Calculated properties

We ran PET-OMat-S (machine-learned potential) on Al7BSb8 (Imm2) and found that its unit-cell volume is 965.7 Å³, its number of atoms in the cell is 32 and its volume per atom is 30.18 Å³.

When Cu3P (Pm-3m) is calculated with SevenNet-l3i5 (machine-learned potential), the conventional cell volume (Z = 1) is 82.66 Å³.